orthorhombic IrRuV (space group Cmcm, no. 63) / DFT (r2SCAN) / density of states at the Fermi level: 0.99 per eV per atom
Ta5As4 (space group I4/m) / DFT (r2SCAN) / density of states at the Fermi level: 0.29 per eV per atom
tetragonal Sb9V6Zr2 (space group P4/nmm, no. 129) / DFT (r2SCAN) / density of states at the Fermi level: 0.53 per eV per atom
tetragonal AsBa2Ge3Pd4 (space group P-4m2, no. 115) / DFT (r2SCAN) / density of states at the Fermi level: 0.48 per eV per atom